Calculated properties

Crystal  Space group  System  Functional  Result
NiP2S6  C2  600 K  r2SCAN+rVV10  κ-weighted median phonon group velocity for transport along the most conductive direction 3.0 km/s; median lifetime of the phonons responsible for heat conduction along the easiest heat-flow direction 8.3 ps
MnSiO3  Pbcn  600 K  r2SCAN+U  median v_g (heat carriers, lowest-κ direction) 1.4 km/s; median relaxation time of heat-carrying phonons along the lowest-κ direction 0.61 ps
ErCl3  C2/m  300 K  r2SCAN+rVV10  median v_g (heat carriers, lowest-κ direction) 0.89 km/s; median relaxation time of heat-carrying phonons along the lowest-κ direction 13 ps
CaB2S4  Cccm  at 600 K  DFT-r2SCAN  κ-weighted median phonon group velocity for transport along the most conductive direction 3.4 km/s; median lifetime of the phonons responsible for heat conduction along the easiest heat-flow direction 1.8 ps
ScNb3(PO4)6  R3  300 K  DFT-r2SCAN  median speed of heat-carrying phonons 2.6 km/s
C49 ZrSi2  -  600 K  DFT-r2SCAN  κ-weighted median phonon group velocity for transport along the most conductive direction 2.8 km/s; median lifetime of the phonons responsible for heat conduction along the easiest heat-flow direction 4.4 ps